Simulation summary

* yttrium indium aluminum nitride (Y3InAlN5) [R3m]: r2SCAN meta-GGA CBM effective mass 0.42 mₑ
* magnesium tin germanide (Mg6Sn2Ge) [P-3m1]: r2SCAN meta-GGA CBM effective mass 0.30 mₑ
* LaGa3O6 [Pc]: DFT (PBEsol) CBM effective mass 0.26 mₑ
* C16H17NO5 [P-1]: r2SCAN+rVV10 CBM effective mass 5.40 mₑ
* GeSnO4 [P2_1/c]: WC CBM effective mass 0.18 mₑ
* francium potassium niobium oxide (FrK2NbO4) [I-42m], +3% shear strain between [110] and [001]: DFT (PBEsol) CBM effective mass 0.51 mₑ
* calcium cerium plutonium nitride (Ca4Ce3PuN8) [R-3m]: r2SCAN meta-GGA CBM effective mass 27.00 mₑ
* beta-magnesium pyrovanadate, +3% biaxial strain in the (001) plane: DFT (PBEsol) (remark: doubtful) CBM effective mass 4.93 mₑ
* C20H8Cl2N4O4 [P2_1/c]: r2SCAN+rVV10 CBM effective mass 9.60 mₑ
* Lu5Y11O24 [P1]: r2SCAN meta-GGA CBM effective mass 0.54 mₑ
* C2Br3N [Cmc21], at 3 GPa: r2SCAN meta-GGA CBM effective mass 1.08 mₑ
* Fr3Sb2Cl9 [P-3m1]: r2SCAN+rVV10 CBM effective mass 0.88 mₑ
* Gd3WO6(BO3) [P6_3]: r2SCAN meta-GGA CBM effective mass 3.00 mₑ
* CsNaAg2I4 [I222]: r2SCAN+rVV10 CBM effective mass 0.65 mₑ
* Ba4BiTaO8 [Cmmm]: r2SCAN meta-GGA CBM effective mass 0.57 mₑ
* magnesium tin sulfide (Mg2SnS4) [P-3m1]: HSE06 hybrid DFT CBM effective mass 0.26 mₑ